DFT results

Calculations on a neutral O vacancy in BaZn2Si2O7 (space group Cmcm) (site 16h at 0.13 0.31 0.54, O-rich) with r2SCAN yield a formation energy before relaxation of 5.84 eV and a change in total magnetic moment of 0.0 μB.

Calculations on a neutral vacancy on the Se sublattice (V_{Se}) in tetragonal AgZn2GaSe4 (space group I-42m) (under selenium-rich conditions) with r2SCAN yield a formation energy before relaxation of 4.08 eV and a change in total magnetic moment of 0.0 μB.

With r2SCAN, we obtain for a neutral vacancy on the N sublattice (V_{N}) in cubic Ti8CN7 (space group Fm-3m) (Wyckoff position 4b (0.5, 0.5, 0.5), in the N-rich limit) a formation energy before relaxation of 2.87 eV and a change in total magnetic moment of 0.0 μB.

With r2SCAN+rVV10, we obtain for a neutral vacancy on the S sublattice (V_{S}) in CdI2-type hafnium(IV) sulfide (under sulfur-rich conditions) a formation energy before relaxation of 4.62 eV and a change in total magnetic moment of 0.0 μB.

Calculations on a neutral vacancy on the B sublattice (V_{B}) in rhombohedral YCo12B6 (space group R-3m) (under boron-rich conditions) with r2SCAN yield a formation energy before relaxation of 2.19 eV and a change in total magnetic moment of 4.8 μB.

Calculations on a neutral Co vacancy in Mn2CoGa (space group Imm2) (Co-rich) with r2SCAN yield a formation energy before relaxation of 1.43 eV and a change in total magnetic moment of 1.1 μB.

With r2SCAN, we obtain for a neutral vacancy on the Mn sublattice (V_{Mn}) in hexagonal YMn6Ge6 (space group P6/mmm) (under manganese-rich conditions) a formation energy before relaxation of 1.67 eV and a change in total magnetic moment of 0.2 μB.

With r2SCAN, we obtain for a neutral vacancy on the S sublattice (V_{S}) in monoclinic CuBSeS (space group Cc) (under sulfur-rich conditions) a formation energy before relaxation of 4.73 eV and a change in total magnetic moment of 0.0 μB.

Calculations on a neutral Sc vacancy in zircon-type ScVO4 (space group I41/amd) (Sc-rich) with r2SCAN yield a formation energy before relaxation of 16.54 eV and a change in total magnetic moment of 1 μB.

Calculations on a neutral vacancy on the In sublattice (V_{In}) in rhombohedral In6MoO12 (space group R-3) (under indium-rich conditions) with r2SCAN yield a formation energy before relaxation of 10.43 eV and a change in total magnetic moment of 1 μB.

With r2SCAN, we obtain for a neutral O vacancy in Y(SeO3)F (space group P21/m) (site 2e at 0.08 0.25 0.48, O-rich) a formation energy before relaxation of 3.33 eV and a change in total magnetic moment of 0.0 μB.

With r2SCAN, we obtain for a neutral Nd vacancy in Nd2GeO5 (space group P21/c) (site 4e at 0.03 0.13 0.23, Nd-rich) a formation energy before relaxation of 15.28 eV and a change in total magnetic moment excluding 4f moments of 1 μB.

With r2SCAN, we obtain for a neutral vacancy on the O sublattice (V_{O}) in ilmenite lithium metaniobate (under oxygen-rich conditions) a formation energy before relaxation of 6.24 eV and a change in total magnetic moment of 0.0 μB.

Calculations on a neutral vacancy on the Mg sublattice (V_{Mg}) in tetragonal Mg15ZnO16 (space group P4/mmm) (Wyckoff position 1b (0, 0, 0.5), in the Mg-rich limit) with r2SCAN yield a formation energy before relaxation of 9.29 eV and a change in total magnetic moment of 2 μB.

With r2SCAN, we obtain for a neutral vacancy on the O sublattice (V_{O}) in orthorhombic Mg3CdO4 (space group Pmn21) (2a position, fractional coordinates 0, 0.2, 0.63, oxygen-rich environment) a formation energy before relaxation of 5.52 eV and a change in total magnetic moment of 0.0 μB.